crystal, space group, system, theory, remark, result
MgAgGa2, I4/mmm, -, r²SCAN, -, volume 18 Å³ per atom
K2Np(BO3)2, R-3m, -, r²SCAN, -, energy above hull 25 meV/atom; cohesive energy 6.00 eV/atom; density 4.64 g/cm³; formation energy with spin-orbit coupling -2.776 eV/atom
Li2B2S5, Cmcm, -, r²SCAN, -, vibrational free energy (50 K) 64 meV/atom; vibrational free energy (100 K) 62 meV/atom; vibrational free energy (200 K) 50 meV/atom; vibrational free energy (298 K) 30 meV/atom; vibrational free energy (600 K) -67 meV/atom; vibrational free energy (1000 K) -251 meV/atom
NbMn2Ni9, P4/mmm, -, r²SCAN, -, calculated band gap 0.0 eV
arsenopyrite-type RhP2, P21/c, at 600 K, r²SCAN, -, lattice thermal conductivity 20 W/(m K); isotopically pure lattice thermal conductivity 20 W/(m K); lattice thermal conductivity in 100 nm grains 11 W/(m K); lattice thermal diffusivity 7.5 mm²/s; isochoric heat capacity 2.61 MJ/(m³ K); heat capacity weighted anharmonic linewidth percent of frequency 0.61
K2NaCrF6, Fm-3m, "(110) surface, 5.8 Å film", LDA, -, largest spin moment on one atom 2.683 μB
BiBO3, P2_1/c, "substitutional F impurity at the O site, site 4e at 0.17 0.62 0.47, in the growth that favours it most", r²SCAN with HSE06 band edges, further charges may be stable, formation energy with Fermi level in mid gap 1.21 eV
ZrBi, Cmcm, -, r²SCAN, -, states at Fermi level with spin-orbit coupling 0.61 per eV per atom
CaSnSb, Cmcm, -, r²SCAN+rVV10, -, interband ε2 (0.5 eV) 65; interband ε2 (0.75 eV) 49; interband ε2 (1 eV) 33; interband ε2 (1.25 eV) 24; interband ε2 (1.5 eV) 22; interband ε2 (2 eV) 20
a-S0.79Ge0.21, -, -, r²SCAN+D3, a learned potential made the glass, calculated gap without tail states 2.445 eV
Hg4ZnS2Te3, R3m, -, PET-MAD-S 1.6 (machine-learned potential), -, volume 30 Å³ per atom
PrPdP, P63/mmc, -, HSE06, -, undoped Seebeck coefficient with scattering by density of states (300 K) 20 μV/K; undoped Seebeck coefficient with scattering by density of states (600 K) 41 μV/K; undoped Seebeck coefficient with scattering by density of states (900 K) 55 μV/K
SnGeSe4, P-42c, -, r²SCAN+rVV10, -, distance to the next valence band 0.27 eV
SnGeSe2, R3m, -, r²SCAN+rVV10, -, field gradient Vzz (Sn) -9.72 ×10²¹ V/m²; field gradient's asymmetry (Sn) 0.00; field gradient Vzz (Ge) -2.79 ×10²¹ V/m²; field gradient's asymmetry (Ge) 0.00; quadrupole coupling size (Ge) 13.2 MHz; highest NQR line (Ge) 2.21 MHz
MgB12C2, Imma, "B vacancy, site 8h at 0 0.09 0.68", HSE06, further charges may be stable, transition level above valence band (-1/-2) 2.43 eV; transition level below conduction band (-1/-2) 0.51 eV
BaCN2, R-3m, -, PBEsol, -, lowest optical phonon at the zone centre (negative if imaginary) 162.6 cm⁻¹
Sr2ZrO4, Pbam, at 300 K, r²SCAN, -, lattice thermal conductivity within one 100 nm grain (a) 3.5 W/(m K); lattice thermal conductivity within one 100 nm grain (b) 3.4 W/(m K); lattice thermal conductivity within one 100 nm grain (c) 6.9 W/(m K)
La4ScSb5, I4/mmm, -, r²SCAN+rVV10, -, interband ε2 (3 eV) 11; interband ε2 (5 eV) 9.7
Sc8C5, C2/m, -, r²SCAN, -, elastic constant (C44) 65.0 GPa; elastic constant (C55) 26.7 GPa; elastic constant (C66) 25.2 GPa; elastic constant (C15) -0.2 GPa; elastic constant (C25) -3.2 GPa; elastic constant (C35) 7.2 GPa
LaIrSi3, I4mm, -, r²SCAN, -, field gradient Vzz (La) 3.10 ×10²¹ V/m²; field gradient's asymmetry (La) 0.00; quadrupole coupling size (La) 15.5 MHz; highest NQR line (La) 3.31 MHz
C19H14F3N3, P-1, -, r²SCAN+rVV10, -, mean Bader charge (C) 0.27 e; mean Bader charge (H) 0.06 e; mean Bader charge (N) -1.30 e; mean Bader charge (F) -0.68 e
Ag6Au5Sb, Immm, -, r²SCAN, -, mean Bader charge (Ag) 0.18 e; mean Bader charge (Au) -0.27 e; mean Bader charge (Sb) 0.28 e
litidionite (KNaCuSi4O10), -, -, r²SCAN, -, bulk over shear modulus 1.61; longitudinal sound speed 5.56 km/s; transverse sound speed 3.24 km/s; mean sound speed 3.59 km/s; Debye temperature 450 K; minimum lattice thermal conductivity 1.2 W/(m K)
AgBi2AsS2, I-4m2, at 1 GPa, PBEsol, -, lowest optical phonon at the zone centre (negative if imaginary) 14.25 cm⁻¹